DFT results

| formula | space group | case | method | remark | result |
|---|---|---|---|---|---|
| VRu3Si2 | P4/mmm | - | DFT-r2SCAN | - | interband contribution to ε_2 at 3 eV 25; interband contribution to ε_2 at 5 eV 10 |
| alpha-germanium(II) sulfide | - | shear strain of +1.5% between the [010] and [100] directions | rVV10 | - | lowest ω_opt(Γ) (< 0 if imaginary) 39.74 cm⁻¹ |
| A-lanthanum(III) oxide | - | shear strain of +3.6% between the [0001] and [1-100] directions | WC | doubtful | electron effective mass 1.36 m_e |
| Sn0.5Ti0.5O2 | P42/mnm | random alloy | DFT-r2SCAN | - | E_form -2.56 eV atom⁻¹ |
| KFe2VCl8 | P-1 | - | r2SCAN+U+rVV10 shifted to the HSE06 gap | - | calculated excess of the optical onset over the energy gap 0.01 eV; direct-transition absorption onset at α = 10 × 10⁴ cm⁻¹ 4.54 eV; α_direct at λ = 589 nm 2.8 per μm; photovoltaic efficiency limit of a 0.5 μm film from direct optical transitions 14.1 % |
| SrIr2GaSn | P4/nmm | - | DFT-r2SCAN | - | unscreened Drude plasma energy 3.81 eV; minimum unscreened plasma energy over polarizations 3.13 eV; lowest plasmon excitation energy 13.33 eV; plasmonic figure of merit −ε′/ε″ at 633 nm 0.12; solar absorptivity of the opaque material 42 %; visible transmittance T_vis at a film thickness of 10 nm 25 % |
| C10H8I3N2Sb | P-1 | 121Sb Mössbauer spectrum | r2SCAN+rVV10 | - | antimony isomer shift referenced to InSb -8.42 mm/s; signed quadrupole coupling constant (QCC) of Sb -8.87 mm/s; V_zz at the Sb nucleus 20.2 ×10²¹ V/m²; Sb quadrupolar asymmetry parameter η_Q 0.39 |
| SmIr2Sn2 | I4/mmm | - | DFT-r2SCAN | - | lowest ω_opt(Γ) (< 0 if imaginary) 68.38 cm⁻¹ |